Simulation summary

crystal; space group; method; result
hexagonal Co12Cu3Pd; P-6m2, hexagonal; EAM (force field); unit cell volume (Z = 1) 184.0 Å³
Mo; -; DFT (PBE); unit cell volume (2 atoms) 31.61 Å³
orthorhombic NaLaTi2Se6; Amm2, orthorhombic; rSCAN; "unit-cell volume 508.6 Å³; number of atoms in the cell 20; volume per atom 25.43 Å³"
trigonal ZrSSe; P3m1, trigonal; PET-OMat-S+D3(BJ) (machine-learned potential); "cell volume (Z = 1) 69.47 Å³; volume per atom 23.16 Å³"
hexagonal MoPI; P-6m2, hexagonal; rev-vdW-DF2; "conventional cell volume (6 atoms) 146.5 Å³; volume per atom 24.42 Å³"
DySb3S6; P21/m; r2SCAN+rVV10; unit cell volume (20 atoms) 469.6 Å³
Ti8NiCu3; P4/mmm; r2SCAN+rVV10; "volume of the conventional unit cell 178.6 Å³; number of formula units Z 1"
tetragonal ScFe2NiC; P4/mmm, tetragonal; DFT (r2SCAN); unit cell volume (Z = 1) 58.95 Å³
Hf2VMoGa2; P-4m2; PET-OMat-S (machine-learned potential); "cell volume V 103.2 Å³; number of atoms in the cell 6"
cubic La3SnN; Pm-3m, cubic; r2SCAN+rVV10; "unit cell volume 131.8 Å³; number of atoms in the cell 5"
trigonal SnSeTe; P3m1, trigonal; optB88-vdW; volume of the conventional unit cell (3 atoms) 88.50 Å³
Co4RhO5(OH)5; P21; r2SCAN+U+rVV10; unit cell volume (Z = 4) 650.4 Å³